{"formula": "LaTmO3", "sg": "Pnma", "case": "Tm vacancy", "xc": "r2SCAN with HSE06 band edges", "remark": "further charges may be stable", "number of unpaired electrons outside 4f shells in charge state +3": 0.00, "number of unpaired electrons outside 4f shells in charge state +2": 1, "number of unpaired electrons outside 4f shells in charge state +1": 0.00, "number of unpaired electrons outside 4f shells in charge state -3": 0.00}
{"formula": "Al4O15Sc2Sr6", "sg": "C2, monoclinic", "case": "Pr(Sr) center, Wyckoff 2b, (x, y, z) = (0, 0.94, 0.5)", "xc": "r2SCAN with HSE06 band edges", "number of unpaired electrons outside 4f shells in charge state +1": 0.00, "number of unpaired electrons outside 4f shells in charge state 0": 1, "number of unpaired electrons outside 4f shells in charge state -1": 0.00}